First-principles data

- monoclinic ZrTiO₃ [Cc]: r²SCAN+U calculated minimum direct band gap 0.79 eV
- monoclinic Rb₂GdScO₄ [P2/m]: HSE calculated minimum direct band gap 4.71 eV, calculated electronic band gap E_g with SOC included 4.63 eV, mass per unit volume 5.60 g/cm^3, E_hull (compound itself excluded from the hull) 40 meV/atom